Simulation summary

- orthorhombic Al4PdIrBa2 (Amm2): DFT-r2SCAN electrons per atom (filled shells, Al 3p) 2.4, band centre from the Fermi level (filled shells, Al 3p) -2.78 eV
- tetragonal MnMgSe2 (P-4m2), under biaxial strain of +2% in the (001) plane: DFT-HSE06 calculated band gap 2.5 eV
- triclinic Os2As2TeSe (P-1): DFT-r2SCAN energy of formation -0.3 eV/atom
- Gd2SiO5 (P21/c): DFT-PBEsol highest polar longitudinal frequency 1025 cm-1
- beta-TiAl2O5, Sn_{Ti}: r2SCAN, against HSE06's band edges defect's donor level, below the conduction-band bottom 4.19 eV, defect's deepest level, from the nearer band edge 0.56 eV
- LiUTa2N4 (P2/m): DFT-r2SCAN net moment 0.0 μB/atom
- tetragonal Zn5Ag2Pt (I4/mmm): DFT-r2SCAN absorption of a small sphere in water (400 to 700 nm) 22 μm²/μm³, absorption of a small sphere in water (700 to 1350 nm) 2.1 μm²/μm³
- monoclinic La2GeS5 (P21/c): DFT-r2SCAN rms displacement at 298 K (S, a) 0.100 Å, rms displacement at 298 K (S, b) 0.097 Å, rms displacement at 298 K (S, c) 0.103 Å